According to DFT-HSE06, beta-K2CO3 has a net magnetic moment of 0.00 μB per formula unit.
According to DFT-r2SCAN, tetragonal TiTaC2 in P4/mmm has a magnetic moment of 0.00 μB per formula unit.
According to DFT-r2SCAN, orthorhombic ScTaO4 in Pnc2 has a total spin moment per formula unit of 0.00 μB.
At the DFT-r2SCAN level, triclinic Lu2Sc2Zr3O12 in P1 shows a net moment per formula unit of 0.00 μB.